Zn4SSe3 in Pc by PET-MAD-S 1.6 (machine-learned potential) → unit-cell volume 351.2 Å³, number of atoms in the cell 16
Ge2SbInSe5 in P3m1 by r2SCAN+rVV10 → unit-cell volume 443.5 Å³, number of atoms in the cell 18
Ti6AlInC2 in Pmma by PET-OMat-S (machine-learned potential) → unit-cell volume 298.8 Å³, number of atoms in the cell 20
Ti3CrC4 in R-3m by r2SCAN meta-GGA → unit-cell volume (hexagonal axes, Z = 3) 234.2 Å³
BaSrZrTiO6 in F-43m by rev-vdW-DF2 → unit-cell volume 545.4 Å³, number of formula units Z 4
Cs2PuBr3Cl3 in P1 by PET-OMat-S (machine-learned potential) → unit-cell volume (Z = 1) 344.6 Å³
FeVSiO5 in C2/c by PBE+U → unit-cell volume 370.2 Å³, number of formula units Z 4, volume per atom 11.57 Å³
half-Heusler LiZnAs in F-43m by DFT (PBEsol) → unit-cell volume 203.6 Å³, number of atoms in the cell 12, volume per atom 16.96 Å³
Cs2CuRhF6 in Fm-3m by DFT (PBEsol) → unit-cell volume 610.4 Å³, number of formula units Z 4
Sc2W4Zn3C3 in C2/c by r2SCAN meta-GGA → unit-cell volume 664.8 Å³, number of atoms in the cell 48
Au3In in Pm-3m by DFT (PBEsol) → unit-cell volume 71.72 Å³, number of formula units Z 1, volume per atom 17.93 Å³
CsAlSe2 in C2/c by MACE-MPA-0 (machine-learned potential) → unit-cell volume (Z = 4) 571.5 Å³
La2W3O12 in Pbcn by HSE06 hybrid DFT → unit-cell volume (68 atoms) 1634 Å³
Na3AuO2 in R-3c by DFT (PBE) → unit-cell volume (hexagonal axes) 602.2 Å³, number of atoms in the cell 36
PbMgZn2Se2Te2 in Cm by DFT (PBEsol) → unit-cell volume (Z = 2) 423.8 Å³
AlHfZrNbO8 in I-4 by DFT (PBEsol) → unit-cell volume 250.4 Å³, number of formula units Z 2
BaSrTi2O6 in Cm by WC → unit-cell volume 246.2 Å³, number of atoms in the cell 20
Cs4RbAuO2Se in P4/mmm by r2SCAN meta-GGA → unit-cell volume 330.2 Å³, number of atoms in the cell 9
TbSnGe in Cmcm by r2SCAN meta-GGA → unit-cell volume 286.6 Å³, number of atoms in the cell 12, volume per atom 23.88 Å³
zincblende InSb in F-43m by rSCAN → unit-cell volume (8 atoms) 279.7 Å³
La2BiN in P4/nmm by r2SCAN+rVV10 → unit-cell volume 219.8 Å³, number of formula units Z 2, volume per atom 27.48 Å³
thortveitite-type In2Si2O7 by B3LYP → unit-cell volume (Z = 2) 269.5 Å³
Hf2ZrSe4Te2 in C2/m by rev-vdW-DF2 → unit-cell volume (18 atoms) 492.5 Å³, volume per atom 27.36 Å³
Ti3Mn2Pd in P4/mmm by r2SCAN meta-GGA → unit-cell volume 83.23 Å³, number of atoms in the cell 6